Computed values

Li2CrO3 in Immm
functional: r2SCAN+U, harmonic, at constant volume
harmonic lattice specific heat at T = 298 K at the r²SCAN+U level: 109.8 J/(mol K)

layered CrLiO₂
functional: harmonic phonons (r2SCAN+U, with PBE+U's Born charges)
harmonic lattice specific heat at T = 298 K at the r²SCAN+U level: 72.8 J/(mol K)

orthorhombic CaTiO3 in Pnma
functional: r2SCAN+U, harmonic, at constant volume
harmonic lattice specific heat at T = 298 K at the r²SCAN+U level: 97.0 J/(mol K)
experimental value: heat capacity = 97.709 J/(mol K) (perovskite, 298 K)

CoBa₂TeO₆ in Fm3̄m, No. 225
functional: harmonic phonons (r2SCAN+U, with PBE+U's Born charges)
harmonic lattice specific heat at T = 298 K at the r²SCAN+U level: 204 J/(mol K)